First-principles data

crystal & space group & functional & spin magnetic moment of Ti [μB] \\
\hline
cubic Pd$_{2}$TiIn & Fm$\bar{3}$m & vdW-DF-cx & 0.00 \\
α-TiPt & - & HSE06+D3 & 0.41 \\